AuSbSe (space group Pca21)
functional: r2SCAN+rVV10
electron affinity (EA) of a single layer: 3.71 eV
out-of-plane distance between a layer's outermost nuclei: 1.89 Å
bulk layer spacing d: 4.18 Å
shortest interlayer contact distance d<sub>min</sub>: 3.40 Å

AgSc<sub>4</sub>AlSe<sub>8</sub> (silver scandium aluminum selenide) (space group P-42m, no. 111), +2.4% uniaxial deformation along [100], cell otherwise fixed
functional: PBEsol
CBM effective mass: 1.98 mₑ

Dy<sub>2</sub>Ir<sub>3</sub>Ge<sub>5</sub> (dysprosium iridium germanide) (space group Ibam, no. 72)
functional: r²SCAN
plasma frequency ω<sub>p</sub>: 2.53 eV
v<sub>F</sub>,rms: 3.58 ×10⁵ m/s
resistivity–mean free path product (ρλ): 30.7 ×10⁻¹⁶ Ω m²
plasma frequency along the direction where it is lowest: 2.47 eV
largest principal plasma frequency: 2.61 eV
ρλ product along the best axis: 28.5 ×10⁻¹⁶ Ω m²

Ag<sub>4</sub>Au<sub>5</sub>Pd intermetallic (space group P2/m, no. 10)
functional: r2SCAN+rVV10
formation enthalpy: -0.09 eV/atom